When Mn2NbV3O12 (space group #6) is calculated with r²SCAN+U, the Weiss constant θ is 47 K.
We ran DFT-HSE06 on In2GaAlAs4 (space group #82) and found that its calculated smallest direct gap is 1.18 eV.
When Mn5Co3 (space group #65) is calculated with r²SCAN+rVV10, the formation enthalpy is -0.17 eV/atom.
When the hcp Os(0001)/α-Mg3Sb2(10-11) contact, lattice match 2 is calculated with r²SCAN+rVV10 with HSE06 band edges (remark: this method failed a lab check: a barrier's change between two metals on one substrate), the Schottky barrier Φn is -0.174 eV and the Schottky barrier Φp is 0.691 eV.
When amorphous In0.71Ge0.29O1.65 is calculated with r²SCAN+rVV10 (remark: a learned potential made the glass), the density is 6.21 g cm⁻³.
When the (001) surface of Pd2Be (space group I4/mmm) (ending in Pd over Be) is calculated with DFT-r2SCAN, the mean tensile surface stress (τ11 + τ22)/2 is 1.1 N/m.
We ran rev-vdW-DF2 on the (001) surface of Rh2Pt (space group #139) (11.5 Å film) (remark: doubtful: it includes the strain energy of another functional's geometry) and found that its E_surf is 2.95 J m⁻².
When PtCr2O8 (space group #12) is calculated with r²SCAN+rVV10 shifted to the HSE06 gap, the calculated offset of the absorption onset above the band gap is 0.39 eV, the photon energy hν at the 10 per micron onset of direct absorption is 3.23 eV, the 589 nm absorption coefficient due to k-conserving transitions is 0.00 per μm and the ideal PCE at 0.5 μm absorber thickness (direct transitions only) is 10.3 %.
We ran DFT-r2SCAN on VNi5 (space group #12) and found that its net spin moment is 0.09 μB/atom.
When the (10-10) surface of Zr6InSn (space group #187) (outermost layer ZrIn, subsurface 2 Zr) is calculated with DFT-r2SCAN, the electron work function is 3.93 eV.
When F-43m ZnS(110) on Ia-3 Y2O3(110) is calculated with r²SCAN+rVV10 with HSE06 band edges, the ΔEv (ZnS relative to Y2O3) is 1.67 eV and the ΔEc (ZnS relative to Y2O3) is -0.61 eV.
We ran DFT-r2SCAN on NbSe (niobium monoselenide) (space group #194) and found that its mean atomic volume is 17.8 Å³/atom.